Computed values

r2SCAN+rVV10 predicts that InGa3Sb4 in P-43m has a unit-cell volume of 240.2 Å³, a number of formula units Z of 1 and a volume per atom of 30.02 Å³.

r²SCAN predicts that Ti5Mn4Cu in #123 has a unit-cell volume of 137.3 Å³ and a number of formula units Z of 1.

vdW-DF3-opt2 predicts that β-ZrNI has a unit-cell volume (hexagonal axes, Z = 6) of 375.7 Å³.

r2SCAN+rVV10 gives Sc27Os9C34 in Cm a unit-cell volume of 1648 Å³ and a number of atoms in the cell of 140.

WC gives Ca2CdSn in #225 a unit-cell volume of 429.2 Å³ and a number of atoms in the cell of 16.

DFT-LDA gives B2Al3P2As3 in #160 a unit-cell volume (hexagonal axes, 30 atoms) of 535.9 Å³.

r2SCAN+U gives Ti2V4O9 in #165 a unit-cell volume (Z = 2) of 309.0 Å³.

r²SCAN gives Mn6Fe7 in #166 a unit-cell volume (hexagonal axes, Z = 3) of 500.8 Å³.

r²SCAN gives Ta2Se3 in #11 a unit-cell volume of 203.3 Å³ and a number of atoms in the cell of 10.

GGA-PBE predicts that BiFeO3 in #160 has a unit-cell volume (hexagonal axes, 15 atoms) of 199.5 Å³ and a volume per atom of 13.30 Å³.

PET-OMAD-S (machine-learned potential) predicts that CaLa2Sc in #164 has a unit-cell volume of 132.2 Å³ and a number of formula units Z of 1.

DFT-LDA gives B2 TiCo in #221 (remark: doubtful) a unit-cell volume of 24.46 Å³, a number of atoms in the cell of 2 and a volume per atom of 12.23 Å³.